Simulation summary

| Crystal | Symmetry | Method | Result |
|---|---|---|---|
| HfVO4 | P2/c | r²SCAN | cell volume 123.1 Å³; number of atoms in the cell 12 |
| PbGeO$_4$ | P$\bar{4}$2$_1$m | PET-OMAD-S (machine-learned potential) | cell volume 139.9 Å³; number of atoms in the cell 12; volume per atom 11.66 Å³ |
| BaCu$_3$Si | P4/nmm | r²SCAN | cell volume 189.7 Å³; number of formula units Z 2 |
| Ba$_2$LaBiO$_6$ | R$\bar{3}$ | r²SCAN | cell volume (hexagonal axes, 30 atoms) 511.8 Å³ |
| Rb$_3$Ba$_4$O | P4/mmm | r2SCAN+rVV10 | cell volume 489.9 Å³; number of atoms in the cell 8 |
| BaNiTe2O8 | R-3 | SevenNet-0 (machine-learned potential) | cell volume (hexagonal axes, 36 atoms) 550.1 Å³ |
| BiNbO$_4$ | P2/c | MACE-MPA-0 (machine-learned potential) | cell volume 163.6 Å³; number of formula units Z 2; volume per atom 13.63 Å³ |
| VOF | P4$_1$2$_1$2 | r2SCAN+D3(BJ) | cell volume 129.8 Å³; number of formula units Z 4; volume per atom 10.81 Å³ |